DFT results

Compound, Space group, Theory, Result
tetragonal Hf2TiZrO8, P-42m, MS2, conventional cell volume 128.0 Å³; number of atoms in the cell 12; volume per atom 10.67 Å³
t-ZrO2, -, PBEsol, conventional cell volume (Z = 2) 66.78 Å³
Cs2LiSbBr6, Amm2, PET-OMat-S (machine-learned potential), conventional cell volume 779.3 Å³; number of atoms in the cell 20; volume per atom 38.97 Å³
monoclinic K2PbZrTe4, P2/m, SevenNet-0 (machine-learned potential), conventional cell volume 289.8 Å³; number of atoms in the cell 8
wurtzite AlP, P63mc, PET-OMat-S (machine-learned potential), conventional cell volume (Z = 2) 83.54 Å³; volume per atom 20.89 Å³
2H-Ge, -, GFN1-xTB (tight binding), conventional cell volume 97.37 Å³; number of atoms in the cell 4
Ni5Sn, Cmmm, SevenNet-0 (machine-learned potential), conventional cell volume (12 atoms) 146.8 Å³
orthorhombic MoWN4, Pmm2, PBEsol, conventional cell volume 56.18 Å³; number of formula units Z 1